Fe3Rh4Si (space group No. 139) was studied in HISS, where its volume of the conventional unit cell equals 208.5 Å³, its number of atoms in the cell equals 16 and its volume per atom equals 13.03 Å³.

Within optB86b-vdW, PdSe2I6 (space group No. 2) is found to have a unit cell volume (9 atoms) of 318.5 Å³.

Within GGA-PBEsol, LaIr3B2 (space group P6/mmm) is found to have a unit cell volume of 81.78 Å³ and a number of formula units Z of 1.

Within r²SCAN, SrLa3Ge8 (space group No. 115) is found to have a unit cell volume (12 atoms) of 293.4 Å³ and a volume per atom of 24.45 Å³.

HfPt5 (space group F-43m) was studied in SevenNet-0 (machine-learned potential), where its unit cell volume equals 404.6 Å³ and its number of formula units Z equals 4.

Ba2BiNbO6 (space group No. 123) was studied in SevenNet-0 (machine-learned potential), where its conventional cell volume equals 163.5 Å³ and its number of atoms in the cell equals 10.

Within mBEEF, InLaPt2Al2 (space group No. 164) is found to have a volume of the unit cell of 118.9 Å³ and a number of atoms in the cell of 6.

Within PET-OMAD-S+D3(BJ) (machine-learned potential), BeF2 (space group Ibam) is found to have a unit cell volume (12 atoms) of 133.1 Å³.

LiMg2AlSe4 (space group No. 82) was studied in r²SCAN, where its unit-cell volume equals 393.9 Å³, its number of formula units Z equals 2 and its volume per atom equals 24.62 Å³.

Ag4V2O7 (space group C2) was studied in r²SCAN, where its conventional cell volume equals 359.1 Å³, its number of atoms in the cell equals 26 and its volume per atom equals 13.81 Å³.

Within HSE06, BaMg2O3 (space group No. 71) is found to have a conventional cell volume of 158.0 Å³ and a number of formula units Z of 2.

Zn2Al (space group No. 225) was studied in GGA-PBEsol, where its cell volume (Z = 4) equals 209.7 Å³.

Within GGA-PBE, Cu5Al2B3S10 (space group C222) is found to have a cell volume of 640.4 Å³ and a number of atoms in the cell of 40.

Within rSCAN, Tl3AsSe3 (space group No. 160) is found to have a volume of the conventional unit cell (hexagonal axes, Z = 3) of 633.1 Å³ and a volume per atom of 30.15 Å³.

Tl2Hg3F8 (space group No. 12) was studied in r²SCAN, where its cell volume (Z = 2) equals 520.8 Å³.

Ta2NiH3 (space group Fd-3m) was studied in r²SCAN, where its volume of the conventional unit cell (192 atoms) equals 1743 Å³.